DFT results

Tl₃CuMn₂Cl₈ in P-3m1, No. 164 by r²SCAN+U+rVV10 => magnitude of CQ(Mn) 26.9 MHz, highest nuclear quadrupole resonance frequency of manganese 8.07 MHz
LaNiRuP₂ in I-4m2, No. 119 by DFT (r2SCAN) => log-log slope of magnetic moment versus volume 0.69, bulk modulus 118 GPa
SrAg₂SiSe₄ in I222, No. 23 by r²SCAN+rVV10 => E_above_hull 0.0 meV/atom, E_coh 3.85 eV per atom, ρ 5.47 g/cm3
LaAu₄As in F-43m, No. 216 by DFT (r2SCAN) => mean atoms-in-molecules (AIM) charge on La 1.78 e, mean atoms-in-molecules (AIM) charge on Au -0.32 e, mean atoms-in-molecules (AIM) charge on As -0.52 e
Cu in Fm-3m, No. 225 by r²SCAN+SOC => density of states within about 0.4 eV of the Fermi energy 0.288 states/eV per atom
Rh₄O₃ in P-4m2, No. 115 by DFT (r2SCAN) (remark: the magnetic order is undecided) => net magnetization 0.2 Bohr magnetons per atom
Pd₃Pt₃Zn in P6₃/m, No. 176 by DFT (r2SCAN) => magnetization 0.14 T, spin polarization at EF -39 %
β-tridymite SiO₂ in P6₃/mmc, No. 194 by rSCAN (remark: doubtful) => direction-averaged hole mass mh (harmonic mean) 1.491 m0
Sc₄SnSbTe₂ in P2/m, No. 10 by DFT-PBEsol => E_f -1.0 eV per atom
Bi₂Ir₂O₇ in Fd-3m, No. 227 by DFT (r2SCAN) => net magnetization 0.0 Bohr magnetons per atom
InGa₄AlN₆ in P3, No. 143, under uniaxial strain of -1.5% in the [0001] direction by GFN1-xTB (tight binding) => strain energy per atom 1.529 meV/atom, axial stress under uniaxial loading (tensile positive) -2.488 GPa
Ti3TaSn2 in Cmmm by DFT (r2SCAN) => bare plasma frequency ωpl 2.87 eV, Fermi-surface rms average of vF 3.11 ×10⁵ m/s, product of electrical resistivity ρ and carrier mean free path λ 19.4 ×10⁻¹⁶ Ω m², ωp,min 2.64 eV, largest intraband plasma frequency 3.12 eV, resistivity–mean free path product along the best axis 17.1 ×10⁻¹⁶ Ω m²
Ca₂MnNpO₆ in R-3, No. 148 by r²SCAN+U => NV (300 K) 1.6e+20 cm^-3, energy separation to the next valence band of the same spin 0.10 eV, separation of the valence-band edges of the two spin channels 1.78 eV
BaMgSbF in P4/nmm, No. 129, Mössbauer hyperfine parameters of 121Sb by r²SCAN+rVV10 => δIS (Sb, rel. to InSb) 1.25 mm/s, signed quadrupole coupling constant (QCC) of Sb -0.25 mm/s, EFG tensor eigenvalue Vzz for Sb 0.58 ×10²¹ V/m², EFG asymmetry (Sb) 0.00
β-Si₃N₄ in P6₃/m, No. 176, complex formed by boron replacing silicon and phosphorus replacing silicon by PBE0 => E(0/+1) - E_VBM 0.68 eV, E(−2/0) - E_VBM 4.81 eV
Cs₂AlTe₃O₁₂ in R-3m, No. 166 by DFT (r2SCAN) => resistivity–mean free path product along the worst axis 127 ×10⁻¹⁶ Ω m², current spin polarization -100 %